Crystal & Space group & Functional & Result \\
\hline
Ti$_{3}$RhZn$_{2}$ & No. 99 & DFT-r2SCAN & unit-cell volume (Z = 1) 91.23 Å³ \\
ScAgGa & P-6m2 & BLYP & unit-cell volume (3 atoms) 59.20 Å³ \\
WPt$_{3}$ & No. 221 & DFT-r2SCAN & unit-cell volume (Z = 1) 61.56 Å³ \\
TlTaO$_{3}$ & No. 99 & DFT-r2SCAN & unit-cell volume (Z = 1) 80.40 Å³; volume per atom 16.08 Å³ \\
Y$_{3}$ScAg$_{4}$ & No. 229 & DFT-PBEsol & unit-cell volume 353.3 Å³; number of formula units Z 2; volume per atom 22.08 Å³ \\
Ba$_{2}$ZrTiO$_{6}$ & No. 25 & PET-OMat-S (machine-learned potential) & unit-cell volume 143.8 Å³; number of formula units Z 1 \\
BeCd$_{2}$HgTe$_{4}$ & No. 6 & PET-MAD-S 1.6 (machine-learned potential) & unit-cell volume 253.0 Å³; number of formula units Z 1 \\
ScInGaN3 & P3m1 & PET-OMat-S (machine-learned potential) & unit-cell volume 68.70 Å³; number of atoms in the cell 6 \\
Y2ScGaN4 & Cmmm & PET-OMAD-S (machine-learned potential) & unit-cell volume 202.1 Å³; number of formula units Z 2 \\
MnAlSi & No. 107 & DFT-r2SCAN & unit-cell volume 71.28 Å³; number of atoms in the cell 6; volume per atom 11.88 Å³ \\
CdGe$_{2}$I$_{6}$ & No. 164 & rev-vdW-DF2 & unit-cell volume 323.2 Å³; number of formula units Z 1; volume per atom 35.91 Å³ \\
Gd2ZrO5 & Pnma & DFT-r2SCAN & unit-cell volume 473.3 Å³; number of formula units Z 4; volume per atom 14.79 Å³ \\
CaLi$_{5}$ & No. 191 & DFT (LDA) & unit-cell volume (6 atoms) 133.9 Å³; volume per atom 22.32 Å³ \\
Na$_{2}$PbZn$_{2}$S$_{4}$ & No. 12 & SevenNet-l3i5 (machine-learned potential) & unit-cell volume (Z = 2) 438.8 Å³ \\
Ge$_{2}$Sn$_{4}$SiC & No. 38 & DFT (LDA) & unit-cell volume 379.0 Å³; number of formula units Z 2; volume per atom 23.68 Å³ \\
FrBiCl6 & R-3 & DFT-HSE06 & unit-cell volume (hexagonal axes) 846.0 Å³; number of formula units Z 3 \\
ScIrGe & P-62m & DFT-r2SCAN & unit-cell volume (Z = 3) 147.6 Å³ \\
MoC & P63/mmc & HSE12s+SOC & unit-cell volume (Z = 2) 40.64 Å³; volume per atom 10.16 Å³ \\
WO$_{2}$Se & No. 123 & PBEsol+U & unit-cell volume (Z = 1) 71.52 Å³ \\
SrLa$_{2}$TiO$_{6}$ & No. 12 & MACE-MPA-0+D3(BJ) (machine-learned potential) & unit-cell volume 290.1 Å³; number of formula units Z 2; volume per atom 14.50 Å³ \\
Nb$_{21}$S$_{8}$ & No. 87 & DFT-r2SCAN & unit-cell volume (58 atoms) 955.3 Å³; volume per atom 16.47 Å³ \\
Pd$_{2}$Cu$_{2}$Zn & No. 139 & DFT-r2SCAN & unit-cell volume (10 atoms) 131.3 Å³ \\
PPbF$_{7}$ & No. 2 & optPBE-vdW & unit-cell volume 233.0 Å³; number of formula units Z 2 \\
SnPO$_{3}$F & No. 14 & HSE06+D3 & unit-cell volume (24 atoms) 355.4 Å³; volume per atom 14.81 Å³ \\
2H-LiNbS2 & P63/mmc & MACE-MPA-0 (machine-learned potential) & unit-cell volume 127.7 Å³; number of atoms in the cell 8 \\
LiCeCo & No. 62 & DFT-r2SCAN & unit-cell volume (Z = 4) 218.9 Å³ \\
PdCo3 & Fm-3m & PET-OMat-S (machine-learned potential) & unit-cell volume (16 atoms) 197.0 Å³ \\
LaMg$_{12}$ & No. 139 & DFT-r2SCAN & unit-cell volume (26 atoms) 625.8 Å³ \\
CrB-type NiB & - & DFT-r2SCAN & unit-cell volume 63.19 Å³; number of formula units Z 4 \\
BaAuAs & No. 187 & DFT-HSE06 & unit-cell volume 82.62 Å³; number of formula units Z 1 \\
DyCoSi3 & P-6m2 & DFT-r2SCAN & unit-cell volume (5 atoms) 78.50 Å³ \\
V$_{3}$RuP$_{4}$ & No. 64 & DFT-PBE & unit-cell volume 431.0 Å³; number of formula units Z 4 \\